At the r2SCAN meta-GGA level, tetragonal Ru2AlSi (P4/mmm) shows an energy above hull of 12 meV/atom, a cohesive energy of 5.97 eV/atom, a states at Fermi level of 0.41 per eV per atom, an unenhanced Sommerfeld coefficient of 3.88 mJ/(mol K²) and a density of 8.44 g/cm³.
At the r2SCAN meta-GGA level, orthorhombic Ti5Sn (Cmmm) shows an energy above hull of 19 meV/atom, a cohesive energy of 4.66 eV/atom, a states at Fermi level of 0.60 per eV per atom, an unenhanced Sommerfeld coefficient of 8.46 mJ/(mol K²), a density of 5.52 g/cm³ and a formation energy with spin-orbit coupling of -0.210 eV/atom.
According to r2SCAN meta-GGA, monoclinic Mg6Ag3Zn (P2_1/m) has an energy above hull of 27 meV/atom, a cohesive energy of 2.17 eV/atom, a states at Fermi level of 0.27 per eV per atom, an unenhanced Sommerfeld coefficient of 6.3 mJ/(mol K²) and a density of 4.78 g/cm³.
At the r2SCAN meta-GGA level, orthorhombic LaNiGa2 (Cmcm) shows an energy above hull of 27 meV/atom, a cohesive energy of 4.21 eV/atom, a states at Fermi level of 0.50 per eV per atom, an unenhanced Sommerfeld coefficient of 4.68 mJ/(mol K²) and a density of 7.26 g/cm³.
According to r2SCAN meta-GGA, Gd3Ni5Al19 (Cmcm) has an energy above hull of 4 meV/atom, a cohesive energy of 4.36 eV/atom, a states at Fermi level of 0.25 per eV per atom, an unenhanced Sommerfeld coefficient of 15.7 mJ/(mol K²) and a density of 4.88 g/cm³.
According to r2SCAN+rVV10, monoclinic BiSn4Se7 (Cm) has an energy above hull of 44 meV/atom, a cohesive energy of 3.36 eV/atom, a states at Fermi level of 0.38 per eV per atom, an unenhanced Sommerfeld coefficient of 10.7 mJ/(mol K²), a density of 6.23 g/cm³ and a formation energy with spin-orbit coupling of -0.388 eV/atom.
At the r2SCAN meta-GGA level, Ti3Rh (Immm) shows an energy above hull of 24 meV/atom, a cohesive energy of 5.35 eV/atom, a states at Fermi level of 0.85 per eV per atom, an unenhanced Sommerfeld coefficient of 8.04 mJ/(mol K²) and a density of 6.56 g/cm³.
According to r2SCAN meta-GGA, hexagonal Zr5Pb3Te (P6_3/mcm) has an energy above hull of 35 meV/atom, a cohesive energy of 4.85 eV/atom, a states at Fermi level of 0.29 per eV per atom, an unenhanced Sommerfeld coefficient of 6.21 mJ/(mol K²), a density of 9.55 g/cm³ and a formation energy with spin-orbit coupling of -0.503 eV/atom.